Simulation summary

PBE0 gives a calcium–lutetium defect pair (Ca_{Hf}–Lu_{Hf}) in baddeleyite-type hafnium oxide (remark: the host may rearrange around Ca_Hf–Lu_Hf(+1); the host may rearrange around Ca_Hf–Lu_Hf(0)) a transition level above valence band (+1/0) of 0.70 eV.

HSE gives iron at an interstitial site in diamond (carbon) (remark: further charges may be stable) a transition level above valence band (+2/+1) of 0.07 eV, a transition level below conduction band (+2/+1) of 5.23 eV, a transition level above valence band (+1/0) of 1.54 eV, a transition level below conduction band (+1/0) of 3.76 eV, a transition level above valence band (0/-1) of 3.60 eV and a transition level below conduction band (0/-1) of 1.70 eV.

HSE predicts that nitrogen-site sulfur in monoclinic C₁₈H₁₈Br₂N₂ [P2₁/c] has a transition level above valence band (+1/0) of 1.41 eV, a transition level below conduction band (+1/0) of 2.74 eV, a transition level above valence band (0/-1) of 4.11 eV and a transition level below conduction band (0/-1) of 0.05 eV.

HSE gives hydrogen at an interstitial site in monoclinic AgRb₂As₃Se₆ [P2₁/c] a transition level above valence band (+1/-1) of 1.09 eV and a transition level below conduction band (+1/-1) of 1.05 eV.

r2SCAN with HSE06 band edges predicts that a vacant terbium site in half-Heusler PtTbSb (remark: 4f levels left out) has a transition level above valence band (0/-1) of 0.01 eV, a transition level below conduction band (0/-1) of 0.80 eV, a transition level above valence band (-1/-2) of 0.05 eV, a transition level below conduction band (-1/-2) of 0.77 eV, a transition level above valence band (-2/-3) of 0.11 eV and a transition level below conduction band (-2/-3) of 0.70 eV.

r2SCAN with HSE06 band edges gives antisite magnesium on the barium sublattice in rhombohedral BaMg(CO₃)₂ (barium magnesium carbonate) [R-3] (remark: further charges may be stable) a transition level above valence band (+1/0) of 1.42 eV and a transition level below conduction band (+1/0) of 4.84 eV.

r2SCAN with HSE06 band edges gives F vacancy in Na5Nd4Si4O16F [I-4] (remark: further charges may be stable; 4f levels left out) a transition level above valence band (+1/0) of 4.94 eV, a transition level below conduction band (+1/0) of 1.39 eV, a transition level above valence band (0/-1) of 5.74 eV and a transition level below conduction band (0/-1) of 0.58 eV.

r2SCAN+rVV10 with HSE06 band edges predicts that antisite mercury on the tellurium sublattice in orthorhombic BeHg₂Te₃ [Cmc2₁] (Wyckoff position 4a (0, 0.37, 0.84)) (remark: further charges may be stable) has a transition level above valence band (+2/0) of 0.40 eV, a transition level below conduction band (+2/0) of 0.82 eV, a transition level above valence band (0/-2) of 0.94 eV and a transition level below conduction band (0/-2) of 0.28 eV.

r2SCAN+rVV10 with HSE06 band edges predicts that a native sulfur interstitial in orthorhombic SrIn₂S₄ (strontium indium sulfide) [Fddd] has a transition level above valence band (+2/+1) of 0.76 eV, a transition level below conduction band (+2/+1) of 2.45 eV, a transition level above valence band (+1/0) of 0.84 eV, a transition level below conduction band (+1/0) of 2.38 eV, a transition level above valence band (0/-2) of 2.10 eV and a transition level below conduction band (0/-2) of 1.12 eV.

HSE gives a vacant oxygen site in O₆₀La₂₀Al₂₀ glass (average over sites) (remark: this method failed its lab check; a learned potential made the glass) a transition level above valence band (+2/+1) of 3.64 eV, a transition level below conduction band (+2/+1) of 1.62 eV, a transition level above valence band (+1/0) of 3.55 eV, a transition level below conduction band (+1/0) of 1.72 eV, a transition level above valence band (0/-1) of 4.78 eV and a transition level below conduction band (0/-1) of 0.48 eV.

HSE gives phosphorus-site sulfur in triclinic RuSi₄P₄ [P1] (Wyckoff position 1a (0.16, 0.02, 0.32)) a transition level above valence band (+1/-1) of 1.86 eV and a transition level below conduction band (+1/-1) of 0.38 eV.

HSE predicts that boron-site beryllium in orthorhombic Li₃BS₃ (lithium orthothioborate) [Pnma] has a transition level above valence band (+1/-1) of 0.92 eV and a transition level below conduction band (+1/-1) of 3.21 eV.